Calculated properties

Calculations on Ni2P3S [P-1] (temperature: 300) with PET-MAD, anharmonic (SCPH), static frequency at 300 K, on a structure that the potential relaxed and DFT didn't yield a static ω(Γ) of the lowest optical branch at T = 300 K (SCPH, MLIP) of 72 cm⁻¹.
Calculations on K1 Na1 O4 Rb2 [P-6m2] (temperature: 300) with PET-OMAD, anharmonic (SCPH), static frequency at 300 K (on a structure that the potential relaxed and DFT didn't) yield a static ω(Γ) of the lowest optical branch at T = 300 K (SCPH, MLIP) of 22 cm⁻¹.
Calculations on Ca3 O1 Si1 [P63/mmc] (temperature: 300) with PET-OMat, anharmonic (SCPH), static frequency at 300 K, on a structure that the potential relaxed and DFT didn't yield a static ω(Γ) of the lowest optical branch at T = 300 K (SCPH, MLIP) of -17 cm⁻¹.
With PET-MAD, anharmonic (SCPH), static frequency at 300 K, on a structure that the potential relaxed and DFT didn't, we obtain for CuScSe2 [P3m1] (temperature: 300) a static ω(Γ) of the lowest optical branch at T = 300 K (SCPH, MLIP) of 80 cm⁻¹.
With PET-OMat, anharmonic (SCPH), static frequency at 300 K (on a structure that the potential relaxed and DFT didn't), we obtain for F6 Hg1 Ni1 [R-3m] (temperature: 300) a static ω(Γ) of the lowest optical branch at T = 300 K (SCPH, MLIP) of -32 cm⁻¹.
Calculations on Ba4BN3H2 [R-3m] (temperature: 300) with PET-OMat, anharmonic (SCPH), static frequency at 300 K, on a structure that the potential relaxed and DFT didn't yield a static ω(Γ) of the lowest optical branch at T = 300 K (SCPH, MLIP) of 20 cm⁻¹.